Calculated properties

When K2Si2O5 (potassium disilicate) (#9) is calculated with vdW-DF2, the unit cell volume (108 atoms) is 1722 Å³.
We ran r2SCAN on Mg2PbSiSb4 (#82) and found that its unit cell volume (Z = 2) is 531.6 Å³.
When Sm6ZnCu2Al3 (Cmmm) is calculated with PBEsol, the unit cell volume (24 atoms) is 563.8 Å³.
We ran r2SCAN on Rh2InGa (#123) and found that its unit cell volume is 60.28 Å³, its number of formula units Z is 1 and its volume per atom is 15.07 Å³.
When Zn5S2Se2Te (#160) is calculated with Stillinger-Weber (force field), the unit cell volume (hexagonal axes) is 690.1 Å³, the number of formula units Z is 3 and the volume per atom is 23.00 Å³.
When BaInCu2 (#160) is calculated with SevenNet-l3i5 (machine-learned potential), the unit cell volume (hexagonal axes) is 311.1 Å³ and the number of atoms in the cell is 12.
We ran PBEsol on VMnIrNi (Pmmm) (remark: doubtful) and found that its unit cell volume is 48.03 Å³, its number of atoms in the cell is 4 and its volume per atom is 12.01 Å³.
When Sc3Ir4Zn (#123) is calculated with r2SCAN, the unit cell volume (Z = 1) is 126.2 Å³.
We ran r²SCAN+rVV10 on KSr5Cr8P8 (#38) and found that its unit cell volume (Z = 2) is 966.7 Å³ and its volume per atom is 21.97 Å³.
When SrAl2As2 (#166) is calculated with WC, the unit cell volume (hexagonal axes, Z = 3) is 367.5 Å³ and the volume per atom is 24.50 Å³.
When Sc2MgAl (Fm-3m) is calculated with r2SCAN, the unit cell volume (16 atoms) is 332.3 Å³.
When LuPt2Al2 (#129) is calculated with r2SCAN, the unit cell volume is 177.4 Å³ and the number of atoms in the cell is 10.
When Li2Cr3SeO8 (#166) is calculated with PBEsol, the unit cell volume (hexagonal axes, 42 atoms) is 429.8 Å³ and the volume per atom is 10.23 Å³.
When Hg2ZnSeTe2 (#8) is calculated with PBEsol, the unit cell volume is 362.2 Å³, the number of atoms in the cell is 12 and the volume per atom is 30.18 Å³.
We ran optB88-vdW on MgHgZn3S5 (#160) and found that its unit cell volume (hexagonal axes) is 654.9 Å³ and its number of formula units Z is 3.
When LuAlO3 (LuAP) (#161) is calculated with r²SCAN+rVV10, the unit cell volume (hexagonal axes) is 296.7 Å³, the number of atoms in the cell is 30 and the volume per atom is 9.890 Å³.